Calculated properties

formula & space group & functional & remark & result \\
\hline
SrZrO3 & Cmcm & rigid-ion Morse (force field) & - & unit cell volume 563.0 Å³; number of atoms in the cell 40 \\
rhombohedral SbI₃ & R3̄c & r2SCAN+rVV10 & - & cell volume V (hexagonal axes, 24 atoms) 961.0 Å³; volume per atom 40.04 Å³ \\
tetragonal Nb₇Pt & P4/mmm & SG4 & - & unit cell volume 137.0 Å³; number of atoms in the cell 8 \\
TaNi & P4/nmm & r2SCAN+SOC & - & cell volume V (4 atoms) 56.95 Å³ \\
PtAl & P4/nmm & GGA-PBEsol & - & unit cell volume (4 atoms) 58.50 Å³ \\
rhombohedral Pt₂AgCu₃Al₂ & R3m & SevenNet-l3i5 (machine-learned potential) & - & volume of the conventional unit cell (hexagonal axes) 337.9 Å³; number of atoms in the cell 24; volume per atom 14.08 Å³ \\
CuAu-ordered InGaSb2 & P-4m2 & GGA-PBE & - & volume of the unit cell (4 atoms) 132.8 Å³; volume per atom 33.21 Å³ \\
trigonal Fe₅Mn & P3̄m1 & GGA-PBE & - & cell volume (Z = 1) 63.67 Å³; volume per atom 10.61 Å³ \\
LiFeSe2 & R-3m & r²SCAN & - & unit cell volume (hexagonal axes) 223.9 Å³; number of atoms in the cell 12 \\
4H-ZnSe & - & GGA-PBE & - & volume of the unit cell 188.5 Å³; number of atoms in the cell 8 \\
WVSe2Te2 & P3m1 & PBE+D3(BJ) & - & volume of the unit cell (Z = 1) 129.6 Å³ \\
rhombohedral SrZnHf₂O₆ & R3̄ & r²SCAN & - & unit-cell volume (hexagonal axes) 786.0 Å³; number of atoms in the cell 60 \\
orthorhombic BiGa₃O₆ & Cmc2₁ & r2SCAN+rVV10 & - & unit cell volume (Z = 12) 1542 Å³; volume per atom 12.85 Å³ \\
cubic CrCl₃ & Pm3̄m & BEEF-vdW & not the ground state & unit cell volume 107.7 Å³; number of formula units Z 1 \\
B20 MnSi & P2₁3 & GGA-PBEsol & - & unit cell volume 89.41 Å³; number of atoms in the cell 8; volume per atom 11.18 Å³ \\
rhombohedral SbAlF₆ & R3̄ & PET-OMat-S (machine-learned potential) & - & cell volume (hexagonal axes) 360.7 Å³; number of formula units Z 3; volume per atom 15.03 Å³ \\
Mg5Zn3In3 & P1 & r²SCAN & - & volume of the conventional unit cell 227.3 Å³; number of formula units Z 1 \\
monoclinic ZrHfBr₅Cl & Cm & rev-vdW-DF2 & - & cell volume 471.1 Å³; number of formula units Z 2 \\
Rh2Pt3Bi2Sb4 & P-3m1 & r2SCAN+D3 & - & unit-cell volume (11 atoms) 237.8 Å³; volume per atom 21.62 Å³ \\
tetragonal ZrV₄Mn₅ & P4/mmm & r²SCAN & - & unit-cell volume 144.7 Å³; number of formula units Z 1 \\
trigonal Al₈NAs₄Sb₃ & P3m1 & GGA-PBEsol & - & unit cell volume (16 atoms) 375.7 Å³; volume per atom 23.48 Å³ \\
orthorhombic Na₃Ba₂CaP₂Sb & Amm2 & GGA-PBEsol & - & unit cell volume (Z = 2) 496.6 Å³; volume per atom 27.59 Å³ \\
tetragonal CoNiCu & I4mm & SevenNet-0 (machine-learned potential) & - & unit cell volume (6 atoms) 68.06 Å³ \\
InAl4P5 & Imm2 & GFN1-xTB (tight binding) & - & unit cell volume (20 atoms) 448.5 Å³ \\